Computed values

Crystal	Space group	System	Method	Theoretical min. direct gap [eV]
CdZnS2	R3m	-	PBE0@PBE	3.087
gallium selenide (GaSe)	-	free-standing 2D crystal, two layers, turned 180°, Se over Ga	rev-vdW-DF2	1.434